| crystal | space group | theory | result |
|---|---|---|---|
| Sr2In2Bi2As | C2/m | r2SCAN+rVV10 | energy above the convex hull 92 meV atom⁻¹; crystal binding energy relative to isolated atoms 3.15 eV atom⁻¹; DOS at the Fermi level 0.27 per eV per atom; bare electronic specific heat coefficient γ 4.48 mJ/(mol K²); mass density 6.80 g/cm^3; E_form (SOC) -0.678 eV atom⁻¹ |
| tetragonal Al4Pd5Zr | P4/mmm | r2SCAN | energy above the convex hull 47 meV atom⁻¹; crystal binding energy relative to isolated atoms 4.91 eV atom⁻¹; DOS at the Fermi level 0.42 per eV per atom; bare electronic specific heat coefficient γ 10.0 mJ/(mol K²); mass density 8.11 g/cm^3 |
| rhombohedral BiAs3 | R-3m | r2SCAN+rVV10 | energy above the convex hull 28 meV atom⁻¹; crystal binding energy relative to isolated atoms 2.93 eV atom⁻¹; DOS at the Fermi level 0.12 per eV per atom; bare electronic specific heat coefficient γ 1.16 mJ/(mol K²); mass density 6.87 g/cm^3; E_form (SOC) 0.027 eV atom⁻¹ |
| LaMg3Ga2 | Immm | r2SCAN | energy above the convex hull 72 meV atom⁻¹; crystal binding energy relative to isolated atoms 2.82 eV atom⁻¹; DOS at the Fermi level 0.20 per eV per atom; bare electronic specific heat coefficient γ 2.88 mJ/(mol K²); mass density 4.19 g/cm^3 |